Calculated properties

Crystal & Symmetry & Theory & Result \\
\hline
orthorhombic strontium orthosilicate & - & r²SCAN & field gradient Vzz (Si) 1.18 ×10²¹ V/m²; field gradient's asymmetry (Si) 0.86 \\
Au$_2$InSb (gold indium antimonide) & Amm2 & r²SCAN & field gradient Vzz (In) 3.32 ×10²¹ V/m²; field gradient's asymmetry (In) 0.13; quadrupole coupling size (In) 62.0 MHz; highest NQR line (In) 10.3 MHz; field gradient Vzz (Sb) -5.69 ×10²¹ V/m²; field gradient's asymmetry (Sb) 0.87 \\
Na2AgAlP2 & Ibam & r²SCAN & field gradient Vzz (Na) 0.48 ×10²¹ V/m²; field gradient's asymmetry (Na) 0.64; quadrupole coupling size (Na) 1.21 MHz; highest NQR line (Na) 0.645 MHz; field gradient Vzz (Ag) 2.74 ×10²¹ V/m²; field gradient's asymmetry (Ag) 0.32 \\
intermetallic Ti$_5$In & P$\bar{6}$2m & r²SCAN & field gradient Vzz (In) 0.87 ×10²¹ V/m²; field gradient's asymmetry (In) 0.06; quadrupole coupling size (In) 16.3 MHz; highest NQR line (In) 2.71 MHz \\